Within PET-OMat-S (machine-learned potential), Ti2AlSiGe in Imm2 is found to have a cell volume V (Z = 2) of 157.2 Å³.
Within DFT-HSE06, Rh$_5$Mg in R32, no. 155 is found to have a cell volume V (hexagonal axes, Z = 3) of 248.8 Å³.
tin monocarbide in R3m, no. 160 was studied in DFT-r2SCAN, where its cell volume V (hexagonal axes) equals 1061 Å³ and its number of atoms in the cell equals 66.
PtSi$_2$ in Fm-3m, no. 225 was studied in DFT-PBEsol, where its cell volume V (12 atoms) equals 190.9 Å³.
rock-salt NaBr in Fm-3m was studied in HSEsol, where its cell volume V equals 207.0 Å³ and its number of atoms in the cell equals 8.
Ni$_4$Co$_2$Fe$_6$Mn$_3$ in P-1, no. 2 was studied in PET-OMat-S (machine-learned potential), where its cell volume V (15 atoms) equals 162.3 Å³.
TiTaSi$_4$ in Amm2, no. 38 was studied in DFT-PBE, where its cell volume V (Z = 2) equals 177.0 Å³.
Within DFT (LDA), δ-TiH2 in Fm-3m is found to have a cell volume V (12 atoms) of 81.84 Å³.
Sc$_6$P$_2$SbAs$_3$ in Cm, no. 8 was studied in DFT-r2SCAN, where its cell volume V equals 496.3 Å³ and its number of atoms in the cell equals 24.
Within GFN1-xTB (tight binding), R8 elemental silicon is found to have a cell volume V (hexagonal axes, 24 atoms) of 477.2 Å³.
CuSiAsS in R3m, no. 160 was studied in DFT-PBEsol, where its cell volume V (hexagonal axes) equals 224.5 Å³ and its number of formula units Z equals 3.
GaAs in P42/mnm was studied in GFN1-xTB (tight binding), where its cell volume V (Z = 4) equals 203.0 Å³.